First-principles data

Q: What does GGA-PBE give for Ag3Sn (space group Pm-3m)?
A: The unit cell volume is 77.61 Å³ and the number of formula units Z is 1.

Task: estimate the r2SCAN+rVV10 result for Rb3Sm2ErS6 (space group C2/m).
Answer: volume of the unit cell 661.4 Å³ and number of formula units Z 2

Q: What does r²SCAN give for monoclinic Li3Sb(BO3)2 (space group #14)?
A: The cell volume is 250.6 Å³ and the number of formula units Z is 2.

Q: What does Stillinger-Weber (force field) give for HgZnTe2 (space group P-4m2)?
A: The volume of the conventional unit cell is 123.7 Å³, the number of atoms in the cell is 4 and the volume per atom is 30.92 Å³.

Q: What does r²SCAN give for tetragonal Ru2VGa (space group #123)?
A: The volume of the unit cell (4 atoms) is 53.52 Å³.

Q: What does GGA-PBEsol give for hexagonal Sc4O (space group #194)?
A: The unit cell volume is 369.4 Å³ and the number of formula units Z is 4.

Task: estimate the GGA-PBEsol result for orthorhombic ScPdSi (space group #62).
Answer: volume of the conventional unit cell 193.2 Å³, number of formula units Z 4 and volume per atom 16.10 Å³

Q: What does r²SCAN give for tetragonal Ba2CuGa3Al4 (space group #115)?
A: The unit cell volume (10 atoms) is 221.1 Å³.

Q: What does r2SCAN+U give for orthorhombic CuCo3O4 (space group #63)?
A: The volume of the unit cell (Z = 4) is 313.0 Å³.

Task: estimate the HSEsol result for monoclinic AgBiSn2Se4 (space group #8).
Answer: conventional cell volume 407.4 Å³ and number of atoms in the cell 16

Task: estimate the PBE+D3(BJ) result for PbSb4Te7 (space group P-3m1).
Answer: volume of the unit cell (12 atoms) 382.0 Å³

Q: What does r²SCAN give for rhombohedral Pa2Ru3Ga (space group #166)?
A: The unit cell volume (hexagonal axes, Z = 3) is 314.8 Å³.

Task: estimate the r²SCAN result for Y3ZnSi3 (space group Imm2).
Answer: cell volume V 293.3 Å³ and number of atoms in the cell 14

Q: What does r2SCANh give for tetragonal CdZnSb3As (space group #76)?
A: The volume of the unit cell (24 atoms) is 745.4 Å³ and the volume per atom is 31.06 Å³.

Task: estimate the MACE-MPA-0+D3(BJ) (machine-learned potential) result for monoclinic TaOI2 (space group #12).
Answer: volume of the unit cell (16 atoms) 431.0 Å³ and volume per atom 26.94 Å³

Task: estimate the r²SCAN result for hexagonal MnPd5 (space group #189) (remark: not the ground state).
Answer: volume of the unit cell 89.78 Å³ and number of formula units Z 1

Task: estimate the r²SCAN result for cubic Zr3FeCo8Al4 (space group #221).
Answer: volume of the conventional unit cell 211.0 Å³ and number of formula units Z 1

Task: estimate the r2SCAN+rVV10 result for trigonal Sn2Ge2Sb5 (space group #164).
Answer: conventional cell volume 2169 Å³ and number of formula units Z 8

Task: estimate the r2SCAN+rVV10 result for orthorhombic ScAsS3 (space group #62).
Answer: unit cell volume (20 atoms) 444.0 Å³

Q: What does GGA-PBEsol give for tetragonal Ni3Co4 (space group #139)?
A: The conventional cell volume (14 atoms) is 145.1 Å³ and the volume per atom is 10.37 Å³.

Task: estimate the GGA-PBE result for rhombohedral Li2TbFe9 (space group #166).
Answer: unit cell volume (hexagonal axes, 36 atoms) 488.2 Å³

Task: estimate the GGA-PBE result for cubic CeOSe (space group #216).
Answer: volume of the unit cell 264.9 Å³ and number of atoms in the cell 12

Q: What does HSE give for orthorhombic Cd2AlSbSe2 (space group #44)?
A: The volume of the unit cell is 346.9 Å³ and the number of formula units Z is 2.

Task: estimate the r2SCAN+rVV10 result for orthorhombic Rb2NaIn3Te6 (space group #72).
Answer: unit cell volume (48 atoms) 1639 Å³

Q: What does GGA-PBEsol give for cubic TbAg2Ga (space group #225)?
A: The unit cell volume is 306.2 Å³ and the number of atoms in the cell is 16.

Task: estimate the r²SCAN result for orthorhombic barium diphosphate (Ba2P2O7) (space group #38).
Answer: unit cell volume (Z = 6) 1085 Å³

Q: What does r2SCAN+rVV10 give for rhombohedral LiMgH3 (space group #161)?
A: The volume of the conventional unit cell (hexagonal axes, 30 atoms) is 279.0 Å³.

Task: estimate the B3LYP result for tetragonal LaAu2Ge2 (space group #139).
Answer: unit cell volume 222.5 Å³ and number of atoms in the cell 10

Q: What does HSEsol give for tetragonal Zn2GaPN4 (space group #82)?
A: The cell volume V (Z = 2) is 166.3 Å³.

Task: estimate the HSE result for trigonal InAl5P2As4 (space group #156).
Answer: unit-cell volume 274.3 Å³ and number of atoms in the cell 12

Task: estimate the MACE-MPA-0 (machine-learned potential) result for tetragonal Co3Au3Sn2 (space group #115).
Answer: unit-cell volume (Z = 1) 128.9 Å³

Q: What does GGA-PBEsol give for Ca2ScC3 (space group Immm)?
A: The unit cell volume is 194.7 Å³ and the number of formula units Z is 2.